{"compound": "monoclinic Ca2 O8 Sn3", "space_group": "C2/m, no. 12", "method": "r²SCANh", "calculated band gap [eV]": 4.20}